DFT results

Within r2SCAN+U and HSE06, NiAlW2O8 (P1) is found to have a static εr of 17.5.
Pt7SnSb2 (I4/mmm) was studied in r2SCAN meta-GGA, where its Re εr at 633 nm wavelength equals -6.3 and its ε2 at 633 nm equals 21.
Sr4LaMn5O13 (Pm) was studied in r2SCAN+U, where its elastic constant C11 equals 211 GPa, its elastic constant C12 equals 88.8 GPa, its elastic constant C13 equals 73.6 GPa, its elastic constant C22 equals 282 GPa, its elastic constant C23 equals 93.8 GPa and its elastic constant C33 equals 218 GPa.
Within r2SCAN+rVV10 with HSE06 band edges, S on P's site in CuP10 (P-1) (site 2i at 0.25 0.91 0.55) is found to have a number of singly occupied orbitals in the +1 charge state of 0.00, a number of singly occupied orbitals in the 0 charge state of 1 and a number of singly occupied orbitals in the -1 charge state of 0.00.
C6H6OS4 (Cc) was studied in r2SCAN+rVV10, where its elastic constant C44 equals 4.4 GPa, its elastic constant C55 equals 8.3 GPa, its elastic constant C66 equals 3.2 GPa, its elastic constant C15 equals 0.1 GPa, its elastic constant C25 equals 2.6 GPa and its elastic constant C35 equals -0.7 GPa.
Within r2SCAN meta-GGA, La2Mg4CoIr (Amm2) is found to have a Co-projected spin moment magnitude from a calculation with spin-orbit coupling of 1.62 Bohr magnetons.
HfTiS4 (P-3m1) (1 + 1 superlattice) was studied in HSE06+D3, where its mean atomic volume equals 21.1 Å^3/atom.
Within r2SCAN meta-GGA, La3Pd2Si3 (Cmcm) is found to have an occupation n_3p per Si atom of 3.0 and an occupied Si 3p band centre relative to EF of -2.20 eV.
Within r2SCAN meta-GGA, Ce8FeS17 (C2/m) is found to have an energy above hull (E_hull) of 39 meV atom⁻¹, a crystal binding energy relative to isolated atoms of 5.26 eV atom⁻¹ and a theoretical density of 4.85 g/cc.
Within r2SCAN meta-GGA, ullmannite-type IrSbSe (remark: signs depend on the cell's orientation) is found to have a piezoelectric constant d14 of -1.2 pC/N.
Within HSE06 hybrid DFT, Mg2Cd2SeS3 (Imm2) is found to have a computed VBM–CBM gap of 1.50 eV.
Ga5N2AsSb2 (Cm) was studied in DFT (PBEsol), where its incompressibility equals 80 GPa.
CaSb2Te4 (R-3m) was studied in r2SCAN+rVV10, where its elastic constant C11 equals 71.5 GPa, its elastic constant C12 equals 19.6 GPa, its elastic constant C13 equals 20.2 GPa, its elastic constant C33 equals 38.4 GPa, its elastic constant C44 equals 22.2 GPa and its elastic constant C14 equals 10.4 GPa.
PtS2Cl2 (C2/m) was studied in rev-vdW-DF2, where its lowest Γ-point phonon frequency excluding acoustic modes (imaginary reported as negative) equals 95.85 cm^-1.
A random alloy of Y0.25La0.75B4 (P4/mbm) was studied in r2SCAN meta-GGA, where its alloy formation energy relative to the end members equals 6.4 meV atom⁻¹, its interaction parameter Ω equals 0.171 eV per shared site, its theoretical density equals 5.14 g/cc and its excess volume relative to Vegard's law equals 0.1 %.
Within HSE03, Pd5CuSn2 (Pbam) is found to have an electronic density of states near the Fermi level (within about 0.4 eV) of 0.320 states/eV per atom.
AgPO3 (silver metaphosphate) (P2_1/c) was studied in r2SCAN meta-GGA, where its constant-volume specific heat capacity at 298 K equals 0.459 J/g·K.
Conduction-band electrons in K3AuO (potassium auride oxide) (Pm-3m) was studied in HSE06 + spin-orbit coupling, where its thermopower at 900 K for a doping level of 1e+18 cm⁻³ equals -628 uV/K, its thermopower at 900 K for a doping level of 1e+19 cm⁻³ equals -433 uV/K, its thermopower at 900 K for a doping level of 1e+20 cm⁻³ equals -241 uV/K and its thermopower at 900 K for a doping level of 1e+21 cm⁻³ equals -89 uV/K.
Within r2SCAN meta-GGA, CsLiBeH4 (P2_1/m) is found to have an electron m* at 4° relative to [10−1] of 0.72 m_e, an electron mass in a direction 31° away from the perpendicular to the b–c plane of 0.83 m_e and a b-axis electron effective mass of 0.85 m_e.
Within r2SCAN meta-GGA, SmTiGe (P4/nmm) is found to have a color coordinate L* of 74, an a* of -2, a CIE 1976 b* coordinate of 0.00 and a chroma C* of 2.
KNa2YSi6O15 (Imma) was studied in r2SCAN meta-GGA, where its elastic constant C44 equals 48.0 GPa, its elastic constant C55 equals 25.1 GPa and its elastic constant C66 equals 50.9 GPa.
Within r2SCAN meta-GGA, ScMgRhPd (F-43m) is found to have an imaginary part of the interband dielectric function at 3 eV of 7.5 and an imaginary part of the interband dielectric function at 5 eV of 11.
Within r2SCAN+U, Ca2FeAsO6 (P4mm) is found to have a Vzz(As) of 1.11 ×10²¹ V/m², an As-site field-gradient asymmetry parameter of 0.00, an unsigned quadrupole coupling constant (QCC) of As of 8.31 MHz and a highest-frequency As NQR line of 4.16 MHz.
Chevrel-phase MnMo6Se8 (R-3) was studied in r2SCAN meta-GGA, where its Vzz(Mn) equals -10.0 ×10²¹ V/m², its Mn-site field-gradient asymmetry parameter equals 0.02, its unsigned quadrupole coupling constant (QCC) of Mn equals 79.8 MHz, its highest-frequency Mn NQR line equals 24.0 MHz, its Vzz(Mo) equals 2.73 ×10²¹ V/m² and its Mo-site field-gradient asymmetry parameter equals 0.44.
Within r2SCAN meta-GGA, Hf3Co8In (P3m1) is found to have a first-neighbor distance r(Co–Co) of 2.39 angstrom, a shortest Hf–Co distance of 2.80 angstrom and a shortest Co–In distance of 2.84 angstrom.
Within r2SCAN meta-GGA, TiFePt3 (C2/c) is found to have a N(EF) of 0.67 per eV per atom.
Mg2RuGa3 (R-3m) (-2% biaxial strain in the (0001) plane) was studied in MS-PBEl, where its mean atomic volume equals 16.0 Å^3/atom.
Within r2SCAN meta-GGA, the (100) surface of matlockite-type BaClF (P4/nmm) (ending in half a plane of BaClF over BaClF) is found to have an occupied surface-state energy relative to the VBM of 0.24 eV, an E_CBM − ESS (lowest unoccupied surface state) of 0.35 eV and a mean of the two principal surface stresses (tension positive) of 0.2 N/m.
Within r2SCAN meta-GGA, Cs2AgBiI2Br4 (I4/mmm) is found to have a mean atomic volume of 39.2 Å^3/atom.
NbRhPdPt (I-4m2) was studied in r2SCAN meta-GGA, where its occupation n_4d per Nb atom equals 4.0, its occupied Nb 4d band centre relative to EF equals -3.11 eV, its occupation n_4d per Rh atom equals 8.3, its occupied Rh 4d band centre relative to EF equals -2.57 eV, its occupation n_4d per Pd atom equals 9.2 and its occupied Pd 4d band centre relative to EF equals -3.42 eV.
Pu3TeBr7 (P3m1) was studied in r2SCAN+rVV10, where its energy above hull (E_hull) equals 79 meV atom⁻¹, its crystal binding energy relative to isolated atoms equals 3.96 eV atom⁻¹, its theoretical density equals 5.76 g/cc and its formation energy per atom including spin-orbit coupling equals -1.748 eV atom⁻¹.
Sc4Co2PtZn (R-3m) was studied in r2SCAN meta-GGA, where its N_3d(EF) of Sc in states/(eV·Sc atom) equals 0.49, its N_3d(EF) of Co in states/(eV·Co atom) equals 0.27, its N_5d(EF) of Pt in states/(eV·Pt atom) equals 0.080 and its N_3d(EF) of Zn in states/(eV·Zn atom) equals 0.018.